Calculated properties

Formula	Symmetry	Functional	Remark	Volume of the unit cell (Z = 4) [Å³]	Volume per atom [Å³]
VO2	Pnma	PET-OMat-S (machine-learned potential)	doubtful: it relaxed to a cell whose proportions differ from the given one's by over 8%	197.6	16.46